Q: What does AMSET without the carriers' screening of phonons (r2SCAN's bands fitted to HSE06's, with spin-orbit coupling) give for RbSnGe2As3 (Pnma) (temperature: 300, bands: hse06, carriers: holes, doping: 19)?
A: The μh (AMSET, 300 K) is 15 cm2/V·s, the AMSET-calculated p-type mobility at room temperature along the axis with the second-highest mobility is 14 cm2/V·s, the polar optical phonon (POP) fraction of intrinsic hole scattering at room temperature is 83 %, the inverse hole lifetime due to polar phonons in the impurity-free crystal at room temperature is 77.6 per ps, the hole drift mobility μ computed using AMSET at a carrier density of 10¹⁹ cm⁻³ and 300 K is 10 cm2/V·s and the AMSET electrical conductivity at room temperature for a hole concentration of 10¹⁹ cm⁻³ is 16 S/cm.

Task: estimate the DFT-r2SCAN result for CrKS4Sn (#6).
Answer: magnitude of the Cr quadrupole coupling constant 2.04 MHz, Cr NQR frequency ν_NQR (highest line) 1.10 MHz, principal EFG component Vzz at the Sn site -1.59 ×10²¹ V/m² and tin electric field gradient (EFG) asymmetry parameter 0.67

Q: What does HSE06+D3(BJ) give for Se2Te (#12) (remark: doubtful: it relaxed to a cell whose proportions differ from the given one's by over 8%)?
A: The cell volume per atom is 25.7 Å³/atom.

Q: What does DFT-r2SCAN give for Ge3OY5 (#193)?
A: The K0 is 90 GPa.

Task: estimate the DFT-HSE06 result for a defect pair of a Si vacancy and Sb substituting for Si in zinc-blende GeSi (alloy with ordered site occupancy) (remark: Sb_Si–v_Si(+1) can rearrange into a lower defect; Sb_Si–v_Si can rearrange into a lower defect).
Answer: net spin moment at charge +1 0 μB

Task: estimate the r2SCAN+U result for CrFeO6Te (#102).
Answer: K/μ 1.96, longitudinal wave speed cL 7.86 km/s, S-wave velocity VS 4.33 km/s, mean sound velocity vm 4.82 km/s, Debye temperature θD 653 K and minimum lattice thermal conductivity κ_min 1.9 W/(m·K)

Task: estimate the PET-MAD-S 1.6 (machine-learned potential) result for HfMoTaW (#47) (fixed TiTaWMo cell).
Answer: frequency of the lowest Γ-point optical mode (negative values denote imaginary frequencies) 113.4 cm⁻¹

Task: estimate the DFT-r2SCAN result for Ag5IrMg6 (#71).
Answer: 5d-projected electron count per Ir site in the occupied bands 8.8, DOS-weighted average of E − EF over occupied Ir 5d states -2.15 eV, 4d-projected electron count per Ag site in the occupied bands 9.9 and DOS-weighted average of E − EF over occupied Ag 4d states -5.40 eV

Q: What does DFT-r2SCAN give for F5InSr (#15)?
A: The electron DOS mass mde is 0.63 m0, the effective density of states in the conduction band at room temperature is 1.3e+19 cm⁻³, the energy of the next conduction band above the lowest one is 2.23 eV, the hole mass is 11 m0, the density of states effective mass of holes is 13 m0 and the effective density of states for holes at room temperature is 1.1e+21 cm⁻³.

Q: What does vdW-DF2 give for a (100)-oriented CrHfSi surface (#62) (13.3 Å slab)?
A: The work function is 3.86 eV.

Task: estimate the DFT-r2SCAN result for Zr2IrGa2 (P4/mnc).
Answer: average net Bader charge per Zr atom 1.51 e, average net Bader charge per Ir atom -1.57 e and average net Bader charge per Ga atom -0.73 e

Q: What does DFT-r2SCAN give for CuGa3P2Se2 (#115)?
A: The cell volume per atom is 21.0 Å³/atom.